r²SCAN+D3(BJ) predicts that Ca3Sb2S4Te2 (R-3m, No. 166) has a lowest zone-centre optic mode frequency (negative when imaginary) of 25.06 cm-1.
r2SCAN meta-GGA predicts that Ag2Sc2La (P4/mbm, No. 127) has a saturation magnetization of 0.10 T and a spin polarization at E_F of 23 %.
r2SCAN meta-GGA gives Zr4InBiN2 (P-6m2) a hyperbolic bandwidth of 0.00 eV and a mean imaginary dielectric constant ε₂ due to interband transitions at wavelengths of 800 to 2500 nm of 34.
r²SCAN+rVV10 predicts that RbFr2AsCl6 (Fm-3m, No. 225) has an atomic volume of 34 A^3/atom.
MS0 gives Zn_{Al} (site 4 of 4) in Al4Ga3InN8 (P3m1, No. 156) (1 in 12) (remark: doubtful) a total spin magnetic moment of the cell of 0.280 μB and a maximum site-projected spin moment of 0.041 μB.
r2SCAN meta-GGA gives AgY2Ge2 (C2/m, No. 12) an Y 4d PDOS at E_F (states/eV/Y atom) of 0.72, an Ag 4d PDOS at E_F (states/eV/Ag atom) of 0.064, a Ge 4s PDOS at E_F (states/eV/Ge atom) of 0.021 and a Ge 4p PDOS at E_F (states/eV/Ge atom) of 0.20.
SCAN gives antiperovskite PbLa3C a density of electronic states g(E) within roughly 0.4 eV on either side of the Fermi level of 0.524 states/eV per atom.
r2SCAN meta-GGA gives LaGa2 (P6/mmm) a mean on-site force constant Φ_ii of La of 82 N/m and a mean on-site force constant Φ_ii of Ga of 103 N/m.
HSE06 + SOC gives hole transport in ZnBaOTe (P63mc, No. 186) a thermoelectric power (TEP) at 300 K with doping of 1e+18 per cubic centimetre of 391 uV/K, a thermoelectric power (TEP) at 300 K with doping of 1e+19 per cubic centimetre of 203 uV/K, a thermoelectric power (TEP) at 300 K with doping of 1e+20 per cubic centimetre of 72 uV/K and a thermoelectric power (TEP) at 300 K with doping of 1e+21 per cubic centimetre of 21 uV/K.
r2SCAN meta-GGA predicts that Sc2TiMnSi2 (P-4m2) has a site-resolved magnetic moment (Sc) of -0.15 μB, a site-resolved magnetic moment (Ti) of -0.89 μB and a site-resolved magnetic moment (Mn) of 3.12 μB.
r2SCAN meta-GGA gives rhombohedral BaTiO3 (R3m) an optical permittivity ε_opt of 5.25, a lattice contribution to the static dielectric constant of 33.6, a refractive index (RI) of 2.29, an optical anisotropy Δn of 0.109, a reflectance in the transparent region below the gap of 0.154 and an electronic dipole polarizability of 9.12 Å³ per formula unit. Measurements on BaTiO3 (P4mm) find an electronic permittivity of 5.76 (square of refractive index), a refractive index of 2.365 (at 546 nm) and a size of the birefringence of 0.097 (single crystal, at 450 nm).
r2SCAN meta-GGA gives TaScO4 (Pnc2, No. 30) a 1D u_rms(Sc) at 298 K of 0.066 Å, a 1D u_rms(Ta) at 298 K of 0.056 Å and a 1D u_rms(O) at 298 K of 0.074 Å.
HSE06 hybrid DFT gives C24H34CoN2O10 (P-1, No. 2) a computed VBM–CBM gap of 4.2 eV.
DFT (PBEsol) gives AuGeAs2 (C2/m) (+0.75% biaxial strain in the (010) plane) an atomic volume of 20 A^3/atom.
r2SCAN meta-GGA gives Pd2SrSbAs (I4/mmm, No. 139) a ρλ figure of merit along the worst transport axis of 69.3 ×10⁻¹⁶ Ω m².
r²SCAN+rVV10 predicts that Y6Pt2Te3S (C2/m) has a NN Y–Pt separation of 2.80 Å, a NN Y–S separation of 2.87 Å and a NN Y–Te separation of 3.10 Å.